Formula  Space group  System  Method  Result
SrRuIrS6  P312  -  PBEsol+DMFT  electronic heat capacity coefficient γ 16.812 mJ/(mol K²)
W3O8  Pbam  -  r2SCAN+U  isochoric heat capacity (50 K) 26 J/(mol K); isochoric heat capacity (100 K) 77 J/(mol K); isochoric heat capacity (200 K) 158 J/(mol K); isochoric heat capacity (298 K) 202 J/(mol K); isochoric heat capacity (600 K) 251 J/(mol K); isochoric heat capacity (1000 K) 265 J/(mol K)
InTeBr  P2_1/c  -  r2SCAN+rVV10  vibrational entropy (50 K) 33.9 J/(mol K); vibrational entropy (100 K) 69.3 J/(mol K); vibrational entropy (200 K) 115.2 J/(mol K); vibrational entropy (298 K) 143.7 J/(mol K); vibrational entropy (600 K) 195.3 J/(mol K); vibrational entropy (1000 K) 233.4 J/(mol K)
HfTi2N2  Immm  under 10 GPa  PBEsol+DMFT  electronic heat capacity coefficient γ 5.715 mJ/(mol K²)